Calculated properties

an amorphous SiO2–HfO2 dielectric stack incorporating a layer of Gd–Y–O with cation fractions of 75% Gd and 25% Y was studied in DFT (r2SCAN) (remark: a learned potential made the glass), where its Vth shift equals -0.462 V, its Δt (thickness added to the stack) equals 2.65 Å and its energy per cation relative to the crystalline oxide equals -0.105 eV.